InCrTeO6 (space group P321)
functional: r2SCAN+U+rVV10
conventional cell volume: 305.1 Å³
number of atoms in the cell: 27

InGaAl2N4 (space group C2/m)
functional: SevenNet-0 (machine-learned potential)
conventional cell volume (16 atoms): 157.4 Å³
volume per atom: 9.835 Å³

La3Mg4Lu (space group P4/mmm)
functional: MACE-MPA-0 (machine-learned potential)
conventional cell volume (Z = 1): 238.4 Å³
volume per atom: 29.80 Å³

AgPdIn2Bi2 (space group F222)
functional: GGA-PBEsol
conventional cell volume (24 atoms): 548.7 Å³
volume per atom: 22.86 Å³

CsLi2CuS2 (space group P-6m2)
functional: GGA-PBEsol
conventional cell volume (6 atoms): 132.2 Å³

Mn2BiCl (space group P-6m2)
functional: RPBE
conventional cell volume: 101.3 Å³
number of formula units Z: 1
volume per atom: 25.32 Å³

scheelite LuNbO4 (space group I41/a)
functional: HSE06 hybrid DFT
conventional cell volume: 287.7 Å³
number of formula units Z: 4

SrRuRhP2 (space group I-4m2)
functional: r2SCAN meta-GGA
conventional cell volume: 185.7 Å³
number of formula units Z: 2
volume per atom: 18.57 Å³